Computed values

With r2SCAN+U, we obtain for orthorhombic Co<sub>2</sub>FeF<sub>8</sub> (#42) an antiferromagnetic transition temperature of 216 K, a T<sub>MFA</sub> of 316 K, a Θ<sub>CW</sub> of -337 K, a spin wave (SW) bandwidth W<sub>SW</sub> of 47 meV, a maximum spin wave speed c<sub>max</sub> of 16 km/s and a minimum magnon velocity v<sub>min</sub> of 10 km/s.

Calculations on BaFe2AsP (I4mm) with r²SCAN yield an antiferromagnetic transition temperature of 251 K, a T<sub>MFA</sub> of 517 K, a Θ<sub>CW</sub> of -1170 K, a spin wave (SW) bandwidth W<sub>SW</sub> of 321 meV and a maximum spin wave speed c<sub>max</sub> of 110 km/s.